Computed values

Compound & Symmetry & Case & Theory & Remark & Result \\
\hline
HfRh2Fe & P4/mmm & - & HSE06 hybrid DFT & not the ground state & density of electronic states g(E) within roughly 0.2 eV on either side of the Fermi level 0.230 states/eV per atom; spin polarization ratio near the Fermi energy -61.52 %; maximum local spin moment 3.466 μ_B \\
W3MoFe8 & P3m1 & - & r2SCAN + SOC & - & orbital contribution to the Mo magnetic moment with spins oriented along the c axis -0.017 μ_B; Mo orbital magnetic moment (spin quantization axis along a) -0.020 μ_B \\
W2MoTe4Se2 & P3m1 & - & r2SCAN+rVV10 & - & shortest Mo–Se bond length 2.56 angstrom; shortest W–Te bond length 2.71 angstrom \\
Cu3NbTe2S2 & Cmm2 & - & r2SCAN meta-GGA & - & average Bader volume of Cu 15.3 Å3; average Bader volume of Nb 14.3 Å3; average Bader volume of Te 36.7 Å3; average Bader volume of S 27.1 Å3 \\
Cu6Cd3Sb4S12 & R3 & - & HSE06 hybrid DFT & - & net spin moment 0.00 μB/atom \\
CoZn3 & I4/mmm & on the lattice of CoNi3 & DFT (PBEsol) & - & density of electronic states g(E) within roughly 0.2 eV on either side of the Fermi level 0.433 states/eV per atom; average Fermi velocity 5.084 10⁵ m/s; maximum local spin moment 0.000 μ_B \\
Li2CdSnS4 & Pmn21 & - & r2SCAN meta-GGA & - & Li RMS displacement per axis at 0 K 0.093 angstrom; Cd RMS displacement per axis at 0 K 0.047 angstrom; Sn RMS displacement per axis at 0 K 0.040 angstrom; S RMS displacement per axis at 0 K 0.056 angstrom \\
Ti6Os7Al16 & Fm-3m & - & r2SCAN meta-GGA & metallic, and in good metals electrons carry most of the heat & Pugh's ratio B/G 2.05; longitudinal acoustic velocity 5.96 km/s; S-wave velocity VS 3.24 km/s; average sound velocity 3.61 km/s; θD 433 K; amorphous limit of the lattice thermal conductivity 1.1 W/(m K) \\
Al5P3S3 & Pmm2 & conduction electrons & HSE06 + SOC & - & absolute Seebeck coefficient S(T = 900 K) at doping level N = 1e+18 cm⁻³ -619 uV/K; absolute Seebeck coefficient S(T = 900 K) at doping level N = 1e+19 cm⁻³ -421 uV/K; absolute Seebeck coefficient S(T = 900 K) at doping level N = 1e+20 cm⁻³ -233 uV/K; absolute Seebeck coefficient S(T = 900 K) at doping level N = 1e+21 cm⁻³ -82 uV/K \\
junction between Al0.125Ga0.875As and GaAs0.9375P0.0625, coherently strained to (001)-oriented GaAs & - & - & HSE06 + SOC & - & conduction-band edge of GaAs0.9375P0.0625 above that of Al0.125Ga0.875As -0.0352 eV; valence-band edge of Al0.125Ga0.875As above that of GaAs0.9375P0.0625 -0.0495 eV; calculated band gap of Al0.125Ga0.875As 1.44 eV; calculated band gap of GaAs0.9375P0.0625 1.35 eV \\
L12 HoAl3 & - & conduction electrons & HSE06 hybrid DFT & - & absolute Seebeck coefficient S(T = 900 K) at doping level N = 1e+18 cm⁻³ -1 uV/K; absolute Seebeck coefficient S(T = 900 K) at doping level N = 1e+19 cm⁻³ -1 uV/K; absolute Seebeck coefficient S(T = 900 K) at doping level N = 1e+20 cm⁻³ -1 uV/K; absolute Seebeck coefficient S(T = 900 K) at doping level N = 1e+21 cm⁻³ 0 uV/K \\
La8As3Te4S & R-3m & - & r2SCAN+rVV10 & - & hyperbolic spectral bandwidth Δ(ħω) 0.00 eV; average interband ε₂ between 800 and 2500 nm 9.5 \\
Ba2NiReO6 & Fm-3m & - & r2SCAN+U & - & Im ε_inter at ħω = 0.5 eV 0.89; Im ε_inter at ħω = 0.75 eV 0.06; Im ε_inter at ħω = 1 eV 0.00; Im ε_inter at ħω = 1.25 eV 0.00; Im ε_inter at ħω = 1.5 eV 0.00; Im ε_inter at ħω = 2 eV 0.00 \\
Y4Ni3Pt & Pm & (101) surface plane, outermost layer Y, subsurface Y, Ni and Ni & r2SCAN meta-GGA & - & electron work function 2.62 eV \\
KCuSe & P63/mmc & - & r2SCAN meta-GGA & - & mean on-site interatomic force constant (IFC) for K 34 N/m; mean on-site interatomic force constant (IFC) for Cu 68 N/m; mean on-site interatomic force constant (IFC) for Se 102 N/m \\
Sc3AsTe3 & P21/m & at 300 K & r2SCAN+rVV10 & - & intragrain lattice thermal conductivity along a for a grain size of 100 nm 1.9 W/(m K); lattice thermal conductivity along the b axis within a single 100 nm grain 4.3 W/(m K); grain-interior phonon thermal conductivity parallel to c at 100 nm grain size 1.9 W/(m K) \\
Co6PtPd & Fm-3m & - & PET-OMat-S (machine-learned potential) & - & average volume per atom 12.2 Å^3/atom \\
PtAg2 & Immm & - & r2SCAN meta-GGA & - & D_calc 13.81 g/cm3; energy relative to competing phases 45 meV atom⁻¹; E_coh 3.82 eV atom⁻¹; total density of states (TDOS) at EF 0.28 per eV per atom \\
Sr2GeO4 & I4/mmm & -1% biaxial strain in the (001) plane & RS-DDH & - & calculated bandgap energy 5.56 eV \\
LaCoIrGe2 & I-4m2 & - & r2SCAN meta-GGA & - & C11 203 GPa; C12 65.8 GPa; C13 87.4 GPa; C33 165 GPa; C44 72.9 GPa; C66 41.1 GPa \\
CeCmCl5 & P21/m & - & r2SCAN+U & - & valence-band separation Ev1 − Ev2 within the VBM spin channel 0.94 eV \\
Ag7TaS6 & Pc & - & r2SCAN meta-GGA & - & effective electron mass at 9° to the c direction 0.26 m_0; electron effective mass along b 0.29 m_0; mn* at 9° to the bc-plane normal 0.39 m_0 \\
Fe4Pt & I4/m & dilute Si impurity & r2SCAN meta-GGA & it replaces Fe & ΔH_soln (at solute saturation) 0.69 eV; volume change -1.1 Å³ per solute atom \\
AuIn3P2Te2 & P-4m2 & - & SevenNet-l3i5 (machine-learned potential) & - & elastic stiffness constant C44 12.69 GPa; νH 0.354; polycrystalline longitudinal sound velocity 3.348 km/s; isotropic aggregate VS 1.592 km/s; elastic-constant Debye temperature TD 170.9 K \\
HfSn deposited on 6H-SiC(0001) & - & - & r2SCAN meta-GGA & - & γ_int 1.26 J/m2 \\
ThNi & Pnma & - & r2SCAN meta-GGA & - & C11 101 GPa; C12 71.9 GPa; C13 67.1 GPa; C22 117 GPa; C23 78.6 GPa; C33 100 GPa \\
aluminum orthotantalate & C2/m & interstitial Ni atom (Ni(i)) & the study of a defect (r2SCAN, against HSE06's band edges) & - & defect formation energy E_f (EF at midgap, most favorable chemical potentials) 1.43 eV; interstitial E_f at EF = Eg/2 (elemental chemical potential) 1.43 eV \\
Zr5Ni2Pt & I4/mcm & - & r2SCAN meta-GGA & - & unscreened Drude plasma energy 2.12 eV; smallest eigenvalue of the unscreened plasma frequency tensor 1.55 eV; position of the lowest plasmon resonance 16.07 eV; localised surface plasmon Q factor (−ε1/ε2) for 633 nm light 0.21; solar-weighted absorptance of an optically thick sample 38 %; VLT (10 nm film) 24 % \\
Y3Cu2Ga3 & Cmcm & - & r2SCAN meta-GGA & - & C11 160 GPa; C12 57.4 GPa; C13 53.6 GPa; C22 131 GPa; C23 45.3 GPa; C33 145 GPa \\
MoNi5 & P-62m & - & r2SCAN meta-GGA & - & log-log slope of magnetic moment versus volume 10.9; bulk modulus B 242 GPa \\
HgGa4Sb4Te & R3m & (01-120) surface plane, outermost layer HgGa4Sb4Te, subsurface HgGa4Sb4Te, from the bulk band edges & HSE06 hybrid DFT & - & surface ionization potential (IP) 4.93 eV \\
Zr2Mo3C5 & Cmcm & - & r2SCAN meta-GGA & - & average volume per atom 11.2 Å^3/atom \\